formula, symmetry, functional, remark, result
ordered Ga₀.₅Al₀.₅BN₂, "Pm, no. 6", LDA, -, unit cell volume (8 atoms) 64.93 Å³; volume per atom 8.116 Å³
Cd₂AgSc, "Fm3̄m, no. 225", LDA, -, volume of the unit cell 292.1 Å³; number of formula units Z 4; volume per atom 18.26 Å³
TaBa₃LiO₆, "R3̄c, no. 167", r²SCAN, -, conventional cell volume (hexagonal axes) 1064 Å³; number of formula units Z 6
Y₂SiO₅, "Pnma, no. 62", r²SCAN, -, cell volume 395.5 Å³; number of formula units Z 4; volume per atom 12.36 Å³
Sn₂Pt, "Pnnm, no. 58", r²SCAN, -, cell volume 140.0 Å³; number of atoms in the cell 6
Ga₃In₂P₃Te₂Se, "Pmm2, no. 25", HISS, -, unit-cell volume 279.4 Å³; number of formula units Z 1
GaZr₂B, "R3̄m, no. 166", r2SCAN+rVV10, -, "volume of the unit cell (hexagonal axes, Z = 3) 210.7 Å³"
Hf3TaS2Te6, P2/m, r2SCAN+D3(BJ), -, unit cell volume (12 atoms) 335.6 Å³
Al₂CS, "P4̄m2, no. 115", GGA-PBEsol, -, conventional cell volume 60.66 Å³; number of formula units Z 1
VO₂F, "P4/n, no. 85", r2SCAN+rVV10, -, cell volume 499.8 Å³; number of formula units Z 8
BiAg₂KCl₆, "R3̄, no. 148", WC, -, cell volume V (hexagonal axes) 904.9 Å³; number of formula units Z 3
Cr2WMo2O12, Pbcn, r²SCAN, -, cell volume V (Z = 4) 1091 Å³
CoW₂Ta₂, "I4/mmm, no. 139", LDA, not the ground state; doubtful, cell volume (10 atoms) 150.6 Å³
pseudobrookite-type Ti₂FeO₅, -, r2SCAN+U, -, unit cell volume 371.8 Å³; number of formula units Z 4
La2CuCoO6, P21/c, r²SCAN, -, cell volume (Z = 2) 230.2 Å³
AuCd-type PtMo, -, LAK, -, unit cell volume 62.52 Å³; number of formula units Z 2; volume per atom 15.63 Å³
Nb6ZnBi2, P-62m, mBEEF, -, unit cell volume (9 atoms) 171.7 Å³
BiFeRu₂, "Fm3̄m, no. 225", GGA-PBE, doubtful, unit cell volume 257.0 Å³; number of atoms in the cell 16; volume per atom 16.06 Å³
CuPt₄Ni₄, "I4/mmm, no. 139", GGA-PBEsol, -, volume of the unit cell 229.3 Å³; number of atoms in the cell 18
PbSi₂Ge₃, "C222₁, no. 20", rVV10, -, conventional cell volume (24 atoms) 621.9 Å³
TlFeRuTa, "F4̄3m, no. 216", r²SCAN, -, volume of the conventional unit cell 246.8 Å³; number of formula units Z 4
LaOI, "P4/nmm, no. 129", MACE-MPA-0+D3(BJ) (machine-learned potential), -, unit cell volume 152.1 Å³; number of formula units Z 2
ordered Mg₀.₅Zn₀.₅Ga₂O₄, "F4̄3m, no. 216", GGA-PBEsol, -, volume of the conventional unit cell (56 atoms) 584.0 Å³
Fe₄ZrSi₂, "P4₂/mnm, no. 136", GGA-PBEsol, -, volume of the conventional unit cell (14 atoms) 172.9 Å³